First-principles data

Within DFT (r2SCAN), VNiPt in #44 is found to have a states at the Fermi level per eV per atom of its element (V 3d) of 1.19, a states at the Fermi level per eV per atom of its element (Ni 3d) of 0.67 and a states at the Fermi level per eV per atom of its element (Pt 5d) of 0.27.
Within DFT (r2SCAN), SbAsSe3 in #62 is found to have a magnetic moment of 0.00 μB per atom.
ordered Ta0.5Nb0.5W in #47 ((001)-plane biaxial strain: -1.5%) was studied in vdW-DF-cx, where its density of states within about 0.2 eV of the Fermi level equals 0.632 states/eV per atom, its mean Fermi velocity equals 7.382 10⁵ m/s, its energy relative to the unstrained cell equals 8.779 meV/atom and its mean in-plane stress, positive in tension equals -5.998 GPa.
LiYPtSn in #216 was studied in r²SCAN + spin-orbit coupling, where its valence spin splitting equals 30 meV, its conduction spin splitting equals 8 meV and its conduction spin splitting coefficient α equals 0.20 eV Å.
Rb2CeNd2Se6 in #12 was studied in r²SCAN+rVV10 (remark: 4f levels left out), where its computed least direct gap equals 1.18 eV.
Within DFT-PBEsol, Nb3TiC2N2 in #25 is found to have a formation energy of -1.05 eV per atom.
Mn3Ni5Sn4 in #164 (gap: HSE06) was studied in Meep, on r²SCAN, where its mask's difference in best focus between two pitches equals 8.0 nm and its contrast of the mask's dense lines equals 93.6 %.
CdZn5S6 in #146 ([11-20] axis strained uniaxially by +4.5%) was studied in hybrid DFT (HSE06), where its mean transverse strain equals -1.299 %.